formula	symmetry	method	calculated band gap including spin-orbit coupling [eV]
ScGeTe$_{4}$	Cmc2$_{1}$	HSE06 hybrid DFT	0.00
BaAu$_{4}$Ga$_{4}$	P4$_{2}$/nmc	r2SCAN meta-GGA	0.00
CaCuVTe$_{3}$	P2$_{1}$/m	r2SCAN+rVV10	0.00
Ca$_{3}$Pt$_{3}$Tl$_{2}$Pb	Amm2	r2SCAN meta-GGA	0.00